DFT results

When In4IBrCl2 [No. 10] is calculated with r2SCAN+rVV10 shifted to the HSE06 gap, the refractive index at 589 nm (along b) is 2.88, the refractive index at 589 nm (at 22° from a) is 2.90 and the refractive index at 589 nm (at 13° from c) is 3.07.

We ran DFT (r2SCAN) on Mg5Au4Ga [No. 123] and found that its electrons per atom (filled shells, Au 5d) is 9.8, its band centre from the Fermi level (filled shells, Au 5d) is -5.08 eV, its electrons per atom (filled shells, Ga 4s) is 1.6, its band centre from the Fermi level (filled shells, Ga 4s) is -6.12 eV, its electrons per atom (filled shells, Ga 4p) is 3.0 and its band centre from the Fermi level (filled shells, Ga 4p) is -3.07 eV.